formula & space group & functional & result \\
\hline
Bi2 Cs5 Rb1 & P$\bar{6}$m2 & r2SCAN+rVV10 & minimum Cs–Bi interatomic distance 3.79 angstrom; minimum Rb–Bi interatomic distance 3.79 angstrom; shortest Cs–Cs bond length 3.91 angstrom \\
MnPtTe4 & C2/m & r2SCAN+rVV10 & minimum Pt–Te interatomic distance 2.69 angstrom; minimum Mn–Te interatomic distance 2.73 angstrom \\
Ba3P4 & Fdd2 & r2SCAN+rVV10 & shortest P–P bond length 2.23 angstrom; minimum Ba–P interatomic distance 3.15 angstrom \\
Fe6 O34 Ru3 Sr18 & C2/m & r2SCAN+U & minimum Fe–O interatomic distance 1.89 angstrom; minimum Ru–O interatomic distance 1.90 angstrom; minimum Sr–O interatomic distance 2.34 angstrom \\
ilmenite cadmium titanate & - & r²SCAN & minimum Ti–O interatomic distance 1.88 angstrom; minimum Cd–O interatomic distance 2.22 angstrom \\
Ca1 Ir1 La1 Sr2 & P4/mmm & r²SCAN & minimum La–Ir interatomic distance 2.75 angstrom; minimum Sr–Ir interatomic distance 3.03 angstrom; minimum Sr–Ca interatomic distance 4.10 angstrom \\
Rh3 Sr5 & P6$_{3}$/mcm & r²SCAN & minimum Sr–Rh interatomic distance 3.04 angstrom \\
Au3 Zr5 & P6$_{3}$/mcm & r²SCAN & shortest Zr–Zr bond length 2.67 angstrom; minimum Zr–Au interatomic distance 2.92 angstrom \\